Calculated properties

We ran DFT (PBEsol) on cubic B1 Fe2 Rh6 [Fm-3m, #225] and found that its unit cell volume is 462.2 Å³, its number of formula units Z is 4 and its volume per atom is 12.84 Å³.
We ran SevenNet-0 (machine-learned potential) on Na5Ga2 [R-3m] and found that its unit cell volume (hexagonal axes) is 556.7 Å³ and its number of atoms in the cell is 21.
We ran r2SCAN meta-GGA on tetragonal K1 Pb1 [P4/mmm, #123] and found that its conventional cell volume (Z = 1) is 69.34 Å³ and its volume per atom is 34.67 Å³.
We ran r2SCAN meta-GGA on YIn(BO3)2 [R-3] and found that its volume of the conventional unit cell (hexagonal axes, 30 atoms) is 335.4 Å³ and its volume per atom is 11.18 Å³.
When La3Ir2B2N3 [I4/mmm] is calculated with DFT (PBEsol), the volume of the unit cell (20 atoms) is 295.6 Å³ and the volume per atom is 14.78 Å³.
We ran DFT (PBEsol) on tetragonal Au5 Sr1 Zn1 [I-4m2, #119] and found that its volume of the unit cell (14 atoms) is 266.9 Å³.
When L12 Pt3Ga [Pm-3m, #221] is calculated with r2SCAN meta-GGA, the conventional cell volume (4 atoms) is 59.68 Å³ and the volume per atom is 14.92 Å³.
We ran PET-MAD-S 1.6 (machine-learned potential) on tetragonal N4 Nb1 Ta2 Zr1 [P4mm, #99] and found that its unit-cell volume is 88.24 Å³ and its number of formula units Z is 1.
We ran r2SCAN meta-GGA on trigonal Cu1 Se1 Te1 Y1 [P3m1, #156] and found that its unit-cell volume is 101.3 Å³ and its number of atoms in the cell is 4.
When orthorhombic Ag4 Bi1 [Ccce, #68] is calculated with PET-MAD-S 1.6 (machine-learned potential), the unit cell volume (20 atoms) is 428.3 Å³ and the volume per atom is 21.42 Å³.
We ran r2SCAN meta-GGA on hexagonal Ge1 Mn1 Ni1 [P-62m, #189] and found that its volume of the conventional unit cell is 119.2 Å³ and its number of atoms in the cell is 9.
When rhombohedral Bi1 Cs2 Se6 [R-3, #148] is calculated with r²SCAN+rVV10, the volume of the conventional unit cell (hexagonal axes) is 877.8 Å³, the number of formula units Z is 3 and the volume per atom is 32.51 Å³.
When cubic Co1 H6 K1 Sr1 [F-43m, #216] is calculated with DFT (PBE), the cell volume V is 438.5 Å³ and the number of formula units Z is 4.
We ran DFT (PBEsol) on trigonal Ba3 Nb2 O9 Ra1 [P3, #143] and found that its volume of the conventional unit cell is 248.8 Å³, its number of atoms in the cell is 15 and its volume per atom is 16.59 Å³.
When Pb2SeTe [Pmm2] is calculated with r2SCAN meta-GGA, the unit cell volume is 131.1 Å³ and the number of formula units Z is 1.
When orthorhombic La3 Sb2 Te1 [Immm, #71] is calculated with r²SCAN+rVV10, the unit-cell volume (Z = 2) is 413.2 Å³ and the volume per atom is 34.43 Å³.